formula; space group; system; method; result
Bi12SnO20; I23; Fe on Bi's site; the study of a defect (r²SCAN, against HSE06's band edges); E_f(defect) at EF = (EV + EC)/2 for the most favorable chemical potentials 1.33 eV
Ag₂SnSe₃; Cc, No. 9; interstitial S; the study of a defect (r²SCAN+rVV10, against HSE06's band edges); "E_f(defect) at EF = (EV + EC)/2 for the most favorable chemical potentials 0.90 eV; interstitial E_f at EF = Eg/2 (elemental chemical potential) 0.73 eV"
Mg2GeS4; Pnma; Cu on Mg's site; the study of a defect (r²SCAN, against HSE06's band edges); "E_f(defect) at EF = (EV + EC)/2 for the most favorable chemical potentials 0.86 eV; formation energy of the defect on its preferred site (Fermi level at midgap, most favourable chemical potentials) 0.86 eV"
α-Y₂TiO₅; -; interstitial Ar; the study of a defect (r²SCAN, against HSE06's band edges); "E_f(defect) at EF = (EV + EC)/2 for the most favorable chemical potentials 2.80 eV; interstitial E_f at EF = Eg/2 (elemental chemical potential) 2.80 eV"
monoclinic gallium sesquioxide; -; interstitial H; the study of a defect (r²SCAN, against HSE06's band edges); E_f(defect) at EF = (EV + EC)/2 for the most favorable chemical potentials -0.09 eV
AgCuHgSnSe4; I-4; interstitial H; the study of a defect (r²SCAN, against HSE06's band edges); E_f(defect) at EF = (EV + EC)/2 for the most favorable chemical potentials 1.08 eV
Ac3AlTe6; Cmc21; Sb on Te's site; the study of a defect (r²SCAN, against HSE06's band edges, with one trapped carrier's self-interaction removed); E_f(defect) at EF = (EV + EC)/2 for the most favorable chemical potentials 0.98 eV
Ga₂Al₇As₉; P6₃cm, No. 185; Ga vacancy; the study of a defect (r²SCAN+rVV10, against HSE06's band edges, with one trapped carrier's self-interaction removed); E_f(defect) at EF = (EV + EC)/2 for the most favorable chemical potentials 2.45 eV
Zn₄GeTe₅; I4̄, No. 82; interstitial H; the study of a defect (r²SCAN+rVV10, against HSE06's band edges, with one trapped carrier's self-interaction removed); E_f(defect) at EF = (EV + EC)/2 for the most favorable chemical potentials 0.81 eV
CsAlTiO4; Pna21; interstitial H; the study of a defect (r²SCAN, against HSE06's band edges); E_f(defect) at EF = (EV + EC)/2 for the most favorable chemical potentials 0.81 eV
BaNd2Ir2H12Te; P-3m1; Ca on Nd's site; the study of a defect (r²SCAN, against HSE06's band edges); E_f(defect) at EF = (EV + EC)/2 for the most favorable chemical potentials 1.02 eV
Bi₁₄MoO₂₄; P1, No. 1; Mo-on-Bi antisite defect; the study of a defect (r²SCAN, against HSE06's band edges); E_f(defect) at EF = (EV + EC)/2 for the most favorable chemical potentials 0.06 eV
Au₂(SeO₃)₂(SeO₄); Cmc2₁, No. 36; vanadium atom occupying a Se lattice site; the study of a defect (r²SCAN+rVV10, against HSE06's band edges); E_f(defect) at EF = (EV + EC)/2 for the most favorable chemical potentials 1.45 eV
silicon ditelluride (SiTe₂); I4̄2d, No. 122; Sb atom occupying a Te lattice site; the study of a defect (r²SCAN, against HSE06's band edges); E_f(defect) at EF = (EV + EC)/2 for the most favorable chemical potentials 1.47 eV
Mg2Ge2As3P; C2; interstitial Cu; the study of a defect (r²SCAN, against HSE06's band edges); "E_f(defect) at EF = (EV + EC)/2 for the most favorable chemical potentials 1.41 eV; interstitial E_f at EF = Eg/2 (elemental chemical potential) 1.14 eV"
In₂SbAs; P4̄m2, No. 115; Ge atom occupying an As lattice site; the study of a defect (r²SCAN+rVV10, against HSE06's band edges); E_f(defect) at EF = (EV + EC)/2 for the most favorable chemical potentials 0.53 eV
InAl₂AsP₂; Cmc2₁, No. 36; Si atom occupying a P lattice site; the study of a defect (r²SCAN+rVV10, against HSE06's band edges); E_f(defect) at EF = (EV + EC)/2 for the most favorable chemical potentials 1.08 eV
MgHg2Te3; Cc; interstitial Ni; the study of a defect (r²SCAN+rVV10, against HSE06's band edges); "E_f(defect) at EF = (EV + EC)/2 for the most favorable chemical potentials 1.42 eV; interstitial E_f at EF = Eg/2 (elemental chemical potential) 1.31 eV"